First-principles data

orthorhombic CdP$_2$ (010) on orthorhombic Sr$_3$SiO (010); r²SCAN+rVV10 with HSE06 band edges; ΔE$_v$ (film relative to the substrate): -0.894 eV; ΔE$_c$ (film relative to the substrate): 0.540 eV
rhombohedral B (10$\bar{1}$1) on monoclinic Y$_2$Si$_2$O$_7$ (010); r²SCAN+rVV10 with HSE06 band edges; ΔE$_v$ (film relative to the substrate): 3.95 eV; ΔE$_c$ (film relative to the substrate): -0.616 eV
rhombohedral CrGeTe$_3$ (0001) on hexagonal MoSe$_2$ (0001); r²SCAN+rVV10 with HSE06 band edges; ΔE$_v$ (film relative to the substrate): 0.289 eV; ΔE$_c$ (film relative to the substrate): -0.453 eV
rhombohedral Ba$_3$V$_2$O$_8$ (0001) on monoclinic ScAl$_3$N$_4$ (010) [wurtzite (11-20)]; r²SCAN+rVV10 with HSE06 band edges; ΔE$_v$ (film relative to the substrate): -1.68 eV; ΔE$_c$ (film relative to the substrate): -1.38 eV